DFT results

Q: What does SevenNet-0 (machine-learned potential) give for Ge substituting for Al in TiMo5Al2 in P-4m2 (1 in 8)?
A: The substitution energy is -0.33 eV.

Task: estimate the MACE-MPA-0 (machine-learned potential) result for Al incorporated on the B sublattice in YMn₂B₂ in I4/mmm, #139 (sublattice concentration 1/10).
Answer: substitution energy 1.18 eV

Task: estimate the r2SCAN+rVV10+SOC result for Al incorporated on the Zn sublattice in LiZn₂GaS₄ in I4̄2m, #121 (sublattice concentration 1/8).
Answer: substitution energy 1.33 eV

Q: What does SevenNet-0 (machine-learned potential) give for Zn incorporated on the Mn sublattice (next to 6 Al and 6 Mn) in gamma2-Mn₅Al₈ (sublattice concentration 1/10)?
A: The substitution energy is 0.42 eV.

Task: estimate the DFT-HSE06 result for Sb substituting for As in Pa3As4 in I-43d (1 in 16) (remark: doubtful: it includes the strain energy of another functional's geometry).
Answer: substitution energy 1.29 eV

Task: estimate the DFT-PBEsol result for Cu substituting for Ru in TbRuGa3 in Pm-3m (1 in 6) (remark: doubtful).
Answer: substitution energy 0.73 eV

Q: What does r2SCAN+D3(BJ) give for Zr incorporated on the Bi sublattice (site 2 of 3) in Bi₃SbTe₆ in P2₁/m, #11 (sublattice concentration 1/12) (remark: doubtful: it includes the strain energy of another functional's geometry)?
A: The substitution energy is -1.65 eV.

Q: What does SOGGA give for Ni incorporated on the Si sublattice in BaCo₂Si₂ in I4/mmm, #139 (sublattice concentration 1/10) (remark: doubtful: this method may have relaxed the cell to another structure than the given one)?
A: The substitution energy is 2.74 eV.

Q: What does DFT-r2SCAN give for Au incorporated on the Ag sublattice in Zr₂Ag in I4/mmm, #139 (sublattice concentration 1/9)?
A: The substitution energy is -1.11 eV.